{"compound": "calcium metagermanate perovskite", "space_group": "#62", "system": "self-trapped hole (STH)", "method": "r2SCAN meta-GGA", "trapping energy E_trap [eV]": 0.39, "Et − Ev [eV]": 1.33, "lattice deformation energy [eV]": 0.94, "hopping activation energy Ea [eV]": 0.15}
{"compound": "Sr₂Hf₃O₈", "space_group": "#12", "system": "small electron polaron", "method": "r2SCAN meta-GGA", "trapping energy E_trap [eV]": 0.34, "level position below the CBM [eV]": 1.39, "lattice deformation energy [eV]": 1.05, "hopping activation energy Ea [eV]": 0.08}
{"compound": "wurtzite gallium(III) nitride", "space_group": "#186", "system": "self-trapped hole (STH)", "method": "r2SCAN meta-GGA", "remark": "no self-trapped carrier was found", "trapping energy E_trap [eV]": 0.00}
{"compound": "CuGa₂AsS₂", "space_group": "#119", "system": "self-trapped hole (STH)", "method": "r2SCAN meta-GGA", "remark": "no self-trapped carrier was found", "trapping energy E_trap [eV]": 0.00}
{"compound": "ordered MgTe₀.₅S₀.₅", "space_group": "#156", "system": "small electron polaron", "method": "r²SCAN+rVV10", "remark": "no self-trapped carrier was found", "trapping energy E_trap [eV]": 0.00}
{"compound": "MgGa2SnAs4", "space_group": "I-42m", "system": "self-trapped electron", "method": "r²SCAN+rVV10", "remark": "no self-trapped carrier was found", "trapping energy E_trap [eV]": 0.00}
{"compound": "orthorhombic tin monoselenide", "space_group": "#62", "system": "self-trapped hole (STH)", "method": "r²SCAN+rVV10", "remark": "no self-trapped carrier was found", "trapping energy E_trap [eV]": 0.00}
{"compound": "Ba₃ZnON₂", "space_group": "#123", "system": "self-trapped hole (STH)", "method": "r2SCAN meta-GGA", "remark": "no self-trapped carrier was found", "trapping energy E_trap [eV]": 0.00}